Task: estimate the HSE06 with independent particles, at long wavelengths result for RbPd2Te3 [R-3m] (wavelength: 248).
Answer: zero-frequency refractive index n(0) from HSE06 bands in the IPA 3.59 and static-limit birefringence Δn(0) at the HSE06 independent-particle level 0.925